First-principles data

[r²SCAN] BaYInO4 (P21/c): Ba 5p orbital occupancy per atom = 5.9, normalized first moment of the occupied Ba 5p projected density of states about the VBM = -10.61 eV, Y 4d orbital occupancy per atom = 1.2, normalized first moment of the occupied Y 4d projected density of states about the VBM = -2.17 eV, In 5s orbital occupancy per atom = 0.5, normalized first moment of the occupied In 5s projected density of states about the VBM = -4.88 eV
[r2SCAN+rVV10] K2PaNpS4 (P2/m): Np 5f orbital occupancy per atom = 4.2, band center ε_5f − E_F of occupied Np states = -1.20 eV, S 3p orbital occupancy per atom = 4.7, band center ε_3p − E_F of occupied S states = -4.07 eV
[r²SCAN] lanthanum tantalate (Pbca): O 2p orbital occupancy per atom = 4.9, normalized first moment of the occupied O 2p projected density of states about the VBM = -2.12 eV
[r2SCAN+rVV10] La2GaBi4 (P-4m2): Bi 6s orbital occupancy per atom = 1.7, band center ε_6s − E_F of occupied Bi states = -10.95 eV, Bi 6p orbital occupancy per atom = 3.3, band center ε_6p − E_F of occupied Bi states = -2.51 eV
[r²SCAN] Ba2Mg3Cu2 (C2/m): Ba 5p orbital occupancy per atom = 6.0, band center ε_5p − E_F of occupied Ba states = -14.10 eV, Cu 3d orbital occupancy per atom = 9.9, band center ε_3d − E_F of occupied Cu states = -2.88 eV
[r²SCAN] SmRhIn (P-62m): Sm 5d orbital occupancy per atom = 2.1, band center ε_5d − E_F of occupied Sm states = -2.27 eV, Rh 4d orbital occupancy per atom = 8.5, band center ε_4d − E_F of occupied Rh states = -2.16 eV, In 5s orbital occupancy per atom = 1.1, band center ε_5s − E_F of occupied In states = -5.88 eV
[r2SCAN+rVV10] Ba2Sr4As3O2 (I4/mmm): Ba 5p orbital occupancy per atom = 5.9, band center ε_5p − E_F of occupied Ba states = -12.54 eV, As 4s orbital occupancy per atom = 1.8, band center ε_4s − E_F of occupied As states = -8.86 eV, As 4p orbital occupancy per atom = 4.8, band center ε_4p − E_F of occupied As states = -0.70 eV
[r2SCAN+U] K3V(PO4)2 (P-3m1): O 2p orbital occupancy per atom = 5.1, normalized first moment of the occupied O 2p projected density of states about the VBM = -3.80 eV
[r²SCAN] Y2CrZnAs2O2 (P-4m2): As 4s orbital occupancy per atom = 1.7, band center ε_4s − E_F of occupied As states = -11.30 eV, As 4p orbital occupancy per atom = 4.2, band center ε_4p − E_F of occupied As states = -3.12 eV, O 2p orbital occupancy per atom = 4.9, band center ε_2p − E_F of occupied O states = -4.56 eV
[r²SCAN] LaPd4CuIn2 (R-3m): Cu 3d orbital occupancy per atom = 9.8, band center ε_3d − E_F of occupied Cu states = -2.40 eV, In 5s orbital occupancy per atom = 1.2, band center ε_5s − E_F of occupied In states = -6.15 eV, In 5p orbital occupancy per atom = 2.1, band center ε_5p − E_F of occupied In states = -3.06 eV
[r²SCAN] Li3Ce2MnS6 (C2/m): Ce 5d orbital occupancy per atom = 2.0, Ce 4f orbital occupancy per atom = 1.1, band center ε_4f − E_F of occupied Ce states = -0.93 eV, Mn 3d orbital occupancy per atom = 5.3, band center ε_3d − E_F of occupied Mn states = -3.09 eV, S 3p orbital occupancy per atom = 4.8
[r2SCAN+rVV10] CsMnS2 (C2/m): Cs 5p orbital occupancy per atom = 6.0, normalized first moment of the occupied Cs 5p projected density of states about the VBM = -8.21 eV, Mn 3d orbital occupancy per atom = 5.4, normalized first moment of the occupied Mn 3d projected density of states about the VBM = -2.58 eV, S 3p orbital occupancy per atom = 4.9, normalized first moment of the occupied S 3p projected density of states about the VBM = -2.50 eV
[r²SCAN] Y6AtO12 (R-3): Y 4d orbital occupancy per atom = 1.2, band center ε_4d − E_F of occupied Y states = -2.96 eV, At 6p orbital occupancy per atom = 1.8, band center ε_6p − E_F of occupied At states = -6.21 eV, O 2p orbital occupancy per atom = 4.9, band center ε_2p − E_F of occupied O states = -2.55 eV
[r2SCAN+rVV10] C22H24Cd2N6O14 (P-1): N 2p orbital occupancy per atom = 3.3, normalized first moment of the occupied N 2p projected density of states about the VBM = -4.85 eV, H 1s orbital occupancy per atom = 0.5, normalized first moment of the occupied H 1s projected density of states about the VBM = -6.50 eV, Cd 4d orbital occupancy per atom = 10, normalized first moment of the occupied Cd 4d projected density of states about the VBM = -6.47 eV
[r2SCAN+rVV10] C12H14Cl4N2O2U (P-1): N 2p orbital occupancy per atom = 3.5, normalized first moment of the occupied N 2p projected density of states about the VBM = -6.47 eV, H 1s orbital occupancy per atom = 0.7, normalized first moment of the occupied H 1s projected density of states about the VBM = -5.43 eV, U 6d orbital occupancy per atom = 1.8, normalized first moment of the occupied U 6d projected density of states about the VBM = -2.56 eV
[r²SCAN] Hf2CuIn (P4/mmm): In 5p orbital occupancy per atom = 2.3, band center ε_5p − E_F of occupied In states = -3.22 eV
[r²SCAN] AgAu5In2 (Pbam): Ag 4d orbital occupancy per atom = 9.8, band center ε_4d − E_F of occupied Ag states = -4.99 eV, Au 5d orbital occupancy per atom = 9.7, band center ε_5d − E_F of occupied Au states = -4.75 eV, In 5s orbital occupancy per atom = 1.3, band center ε_5s − E_F of occupied In states = -6.20 eV
[r²SCAN] CsGaH4 (Pnma): H 1s orbital occupancy per atom = 1.2, normalized first moment of the occupied H 1s projected density of states about the VBM = -1.22 eV
[r2SCAN+U] TlPuWO6 (Imma): Pu 5f orbital occupancy per atom = 4.6, normalized first moment of the occupied Pu 5f projected density of states about the VBM = -1.84 eV, W 5d orbital occupancy per atom = 2.9, normalized first moment of the occupied W 5d projected density of states about the VBM = -4.46 eV, O 2p orbital occupancy per atom = 4.7, normalized first moment of the occupied O 2p projected density of states about the VBM = -2.52 eV
[r2SCAN+rVV10] C2HK5N4 (P4/ncc): K 3p orbital occupancy per atom = 6.0, normalized first moment of the occupied K 3p projected density of states about the VBM = -13.02 eV, C 2p orbital occupancy per atom = 2.0, normalized first moment of the occupied C 2p projected density of states about the VBM = -4.34 eV, N 2p orbital occupancy per atom = 4.1, normalized first moment of the occupied N 2p projected density of states about the VBM = -2.40 eV
[r2SCAN+rVV10] C10H10N4OS (P-1): C 2p orbital occupancy per atom = 2.7, normalized first moment of the occupied C 2p projected density of states about the VBM = -5.51 eV, H 1s orbital occupancy per atom = 0.6, normalized first moment of the occupied H 1s projected density of states about the VBM = -6.48 eV, O 2p orbital occupancy per atom = 4.6, normalized first moment of the occupied O 2p projected density of states about the VBM = -5.28 eV
[r²SCAN] Hf2VSi2 (P4/mbm): Hf 5d orbital occupancy per atom = 3.3, band center ε_5d − E_F of occupied Hf states = -2.57 eV, V 3d orbital occupancy per atom = 3.9, band center ε_3d − E_F of occupied V states = -1.39 eV, Si 3p orbital occupancy per atom = 3.0, band center ε_3p − E_F of occupied Si states = -3.57 eV
[r²SCAN] BaRhPdAl5 (Imm2): Al 3p orbital occupancy per atom = 2.2, band center ε_3p − E_F of occupied Al states = -3.03 eV
[r²SCAN] Sc2AgGa3 (P3m1): Ga 4p orbital occupancy per atom = 2.5, band center ε_4p − E_F of occupied Ga states = -3.02 eV